r2SCAN gives Pd2CuGa8 [C2/m] a conventional cell volume (Z = 2) of 373.6 Å³.
HSE06 gives AgAlGeS4 [P1] a cell volume V of 496.9 Å³, a number of atoms in the cell of 21 and a volume per atom of 23.66 Å³.
HSE06 gives HfRuRhGa [F-43m] a cell volume (16 atoms) of 241.4 Å³.
LDA predicts that Mg2S3O [P21] has a volume of the conventional unit cell (Z = 2) of 187.1 Å³ and a volume per atom of 15.59 Å³.
r2SCAN predicts that KNaSnS3 [Pnma] has a unit-cell volume of 683.0 Å³ and a number of formula units Z of 4.
r2SCAN+rVV10 gives Tl3LaSc2Te6 [C2/m] a unit cell volume (24 atoms) of 796.1 Å³.
r2SCAN predicts that phenacite-type Zn2GeO4 has a unit cell volume (hexagonal axes, 126 atoms) of 1673 Å³.
rev-vdW-DF2 gives ZrTi2N3 [Immm] a unit-cell volume (12 atoms) of 125.7 Å³.
PBE gives NdInF6 [Imma] a unit cell volume (32 atoms) of 841.0 Å³.
vdW-DF-cx predicts that vysotskite (PdS) [P42/m] has a unit cell volume (16 atoms) of 273.0 Å³.
r2SCAN+D3(BJ)-ATM predicts that Ge2SiC [Pmm2] (remark: doubtful: the k-mesh, or the interpolation on it, may be too coarse) has a cell volume V (Z = 1) of 63.07 Å³.
TM gives RuNi [R-3m] a conventional cell volume (hexagonal axes) of 73.05 Å³ and a number of formula units Z of 3.
SevenNet-0+D3(BJ) (machine-learned potential) predicts that In2SnI6 [R3] has a volume of the conventional unit cell (hexagonal axes) of 1119 Å³ and a number of formula units Z of 3.
r2SCAN+rVV10 predicts that KIBr [I4/mmm] has a unit-cell volume (12 atoms) of 469.8 Å³.
r2SCANh gives ordered In0.2Al0.8P0.8Sb0.2 [R3m] a volume of the conventional unit cell (hexagonal axes, 30 atoms) of 691.1 Å³ and a volume per atom of 23.04 Å³.
PBEsol predicts that Mg4ZnCdS6 [C2] has a volume of the conventional unit cell of 421.6 Å³, a number of formula units Z of 2 and a volume per atom of 17.57 Å³.
HSE06 gives Pb3SnS4 [Pmn21] a unit cell volume (16 atoms) of 436.8 Å³.
r2SCAN gives LiNbPtHg [F-43m] a unit cell volume (16 atoms) of 257.5 Å³.
PBEsol predicts that Cs2ZrI6 [Fm-3m] has a unit cell volume of 1537 Å³ and a number of atoms in the cell of 36.
r2SCAN gives MgHfPt4Si2 [Amm2] a volume of the conventional unit cell of 252.0 Å³ and a number of atoms in the cell of 16.
r2SCAN predicts that Ru3Ge5As2 [I-43m] has a unit-cell volume of 649.6 Å³, a number of atoms in the cell of 40 and a volume per atom of 16.24 Å³.
PBE gives B1 RbH a conventional cell volume (8 atoms) of 223.4 Å³.
r2SCAN+rVV10 predicts that BeICl [P42/nmc] has a unit cell volume (24 atoms) of 635.5 Å³.
r2SCAN-L gives Hf2RhAu3 [P4mm] a cell volume (6 atoms) of 108.0 Å³.